First-principles data

Calculations on orthorhombic Si$_{2}$Ta$_{3}$TiZn$_{2}$ (space group Fmm2) with DFT-PBEsol (remark: doubtful: the cell and its end members may not have kept one structure) yield a Ti$_{2}$ZnSi–Ta$_{2}$ZnSi mixing energy (Pmmm endmembers as reference) of -16.79 meV atom⁻¹.